* VSb (Pmma): r2SCAN+rVV10 net spin moment (with spin-orbit coupling) 0.09 μB per formula unit
* Y<sub>5</sub>Rh<sub>2</sub>Au (I4/mcm, #140): r2SCAN meta-GGA net spin moment (with spin-orbit coupling) 0.48 μB per formula unit
* YNi<sub>4</sub>Pt (Cmmm, #65): r2SCAN meta-GGA net spin moment (with spin-orbit coupling) 1.81 μB per formula unit
* VPoS<sub>2</sub> (C2/m, #12): r2SCAN+rVV10 net spin moment (with spin-orbit coupling) 1.16 μB per formula unit
* Ti<sub>2</sub>Ni<sub>5</sub>Ir (Pbam, #55): r2SCAN meta-GGA net spin moment (with spin-orbit coupling) 0.32 μB per formula unit
* La<sub>5</sub>Au<sub>2</sub>O<sub>2</sub> (Fmmm, #69): r2SCAN+rVV10 net spin moment (with spin-orbit coupling) 0.59 μB per formula unit
* Ba8Rh3Au2 (C2/m): r2SCAN meta-GGA net spin moment (with spin-orbit coupling) 0.59 μB per formula unit
* Ti3CoTe (P21/m): r2SCAN meta-GGA net spin moment (with spin-orbit coupling) 0.55 μB per formula unit
* VSe<sub>4</sub>I (C2/c, #15): r2SCAN+rVV10 net spin moment (with spin-orbit coupling) 0.11 μB per formula unit
* Mn5Sb2 (Ibam): r2SCAN meta-GGA net spin moment (with spin-orbit coupling) 1.22 μB per formula unit
* La<sub>4</sub>Au<sub>3</sub>In (Pmm2, #25): r2SCAN meta-GGA net spin moment (with spin-orbit coupling) 0.21 μB per formula unit
* Bi<sub>2</sub>V<sub>3</sub>(PO<sub>4</sub>)<sub>6</sub> (P1, #1): r2SCAN+U net spin moment (with spin-orbit coupling) 3.00 μB per formula unit
* TiSn<sub>2</sub>V<sub>3</sub>(PO<sub>4</sub>)<sub>6</sub> (P1, #1): r2SCAN+U net spin moment (with spin-orbit coupling) 5.00 μB per formula unit
* Tl<sub>2</sub>Mo<sub>9</sub>S<sub>11</sub> (R-3, #148): r2SCAN meta-GGA net spin moment (with spin-orbit coupling) 1.14 μB per formula unit
* Na3Ni2SnO6 (P-1): r2SCAN+U net spin moment (with spin-orbit coupling) 3.00 μB per formula unit
* HfTi<sub>2</sub>Pd<sub>9</sub> (P4/mmm, #123): r2SCAN meta-GGA net spin moment (with spin-orbit coupling) 0.13 μB per formula unit